With HSE06 hybrid DFT, we obtain for Ta₆WPd in I4/mmm an E_form of -0.13 eV atom⁻¹.
Calculations on LaGa4Al2 in Immm with r2SCAN meta-GGA yield a 450 nm reflectance of 59 %, a 550 nm reflectance of 63 %, a 633 nm reflectance of 63 % and a 650 nm reflectance of 63 %.
Calculations on KNaTeF6 in P312 with r2SCAN meta-GGA yield an in-plane electron effective mass m*ab of 1.8 m_e and an electron effective mass along c of 1.7 m_e.
With HSE06 hybrid DFT, we obtain for SrNiF₆ in R3̄ a calculated minimum vertical gap between the valence and conduction bands of 4.51 eV and a calculated Eg (with SOC) of 4.47 eV.
Calculations on AgSeF₆ in Fm3̄m with r2SCAN meta-GGA yield a real part of the dielectric constant at a wavelength of 633 nm of -2.3 and an ε2 at 633 nm of 0.53.
With r2SCAN meta-GGA, we obtain for YSbF8 in P21/m a ratio of bulk modulus to shear modulus of 1.96, a P-wave velocity VP of 4.17 km s⁻¹, a vt of 2.29 km s⁻¹, a mean sound speed of 2.56 km s⁻¹, a TD of 320 K and an amorphous limit of the lattice thermal conductivity of 0.86 W/m·K.
With r2SCAN+U, we obtain for SrV₃O₇ in Pmmn (remark: has imaginary modes; without LO-TO splitting) a highest Γ-point phonon frequency of 1018 1/cm.
Calculations on a freestanding sheet of PdSe₆I₂ in P1̄ (2 ML) with HSE03 yield a surface IP of 6.13 eV.
With HSE06 hybrid DFT, we obtain for Ba2ZnNbO6 in Fm-3m a calculated band gap Eg of 0.00 eV.
With DFT (PBEsol), we obtain for TlCa₂NbO₆ in P2₁/c an elastic shear modulus of 59 GPa and a Young's modulus of 155 GPa.
Calculations on ScMgPt₆ in P4/mmm with r2SCAN meta-GGA yield an elastic stiffness constant C11 of 303 GPa, an elastic stiffness constant C12 of 165 GPa, an elastic stiffness constant C13 of 167 GPa, an elastic stiffness constant C33 of 299 GPa, an elastic stiffness constant C44 of 116 GPa and an elastic stiffness constant C66 of 112 GPa.
With r2SCAN meta-GGA, we obtain for Ti3Rh4As4 in Pm a magnetic moment per atom of 0.00 μ_B/atom.